cubic intermetallic VOs (space group Pm3̄m, no. 221) / DFT (r2SCAN) / magnetic moment on the vanadium atom: 0.82 μB / magnetic moment on the osmium atom: -0.15 μB
triclinic Sr₂OsO₆H (space group P1, no. 1) / r2SCAN shifted to the HSE06 gap / theoretical absorption threshold measured from the band-gap energy: 0.05 eV / energy at which direct absorption first reaches 10 per micrometre: 2.41 eV / direct optical absorption coefficient α at λ = 589 nm: 2.0 per μm / photovoltaic efficiency limit of a 0.5 μm film from direct optical transitions: 20.5 %